DFT results

Compound  Space group  Theory  Result
MgGa2SiSb4  I-42m  r2SCAN meta-GGA  cell volume 473.2 Å³; number of atoms in the cell 16
cubic Pt₄Mg₃In₅  P4̄3m, #215  r2SCAN meta-GGA  conventional cell volume (12 atoms) 255.0 Å³
Ag40ScSb7S32  Cm  r2SCANh  unit cell volume 3414 Å³; number of formula units Z 2; volume per atom 21.34 Å³
Ba2Tm2Zn8O13  Cm  HSE06 hybrid DFT  cell volume V (Z = 2) 706.5 Å³
rhombohedral CdAlAsTe  R3m, #160  r2SCAN meta-GGA  unit cell volume (hexagonal axes) 338.8 Å³; number of formula units Z 3
orthorhombic Co₄MnO₅  Imm2, #44  r2SCAN+U  volume of the conventional unit cell (20 atoms) 242.4 Å³; volume per atom 12.12 Å³
hexagonal Mg₃La₃PdIn₂  P6̄2m, #189  DFT (PBEsol)  unit cell volume 235.8 Å³; number of atoms in the cell 9; volume per atom 26.20 Å³
rhombohedral CsCa(NO₂)₃  R3, #146  r2SCAN meta-GGA  unit-cell volume (hexagonal axes, Z = 3) 507.2 Å³